DFT results

LaPdP (No. 194)
functional: r2SCAN
cell volume V: 253.7 Å³
number of atoms in the cell: 12
volume per atom: 21.14 Å³

YbPo2 (I4/mcm)
functional: r2SCAN
unit cell volume (Z = 4): 399.5 Å³
volume per atom: 33.29 Å³

SrCa3Te2S2 (No. 65)
functional: vdW-DF-cx
unit-cell volume: 453.5 Å³
number of formula units Z: 2
volume per atom: 28.34 Å³

TiWO5 (Pmc21)
functional: PET-OMat-S (machine-learned potential)
unit cell volume: 235.1 Å³
number of atoms in the cell: 14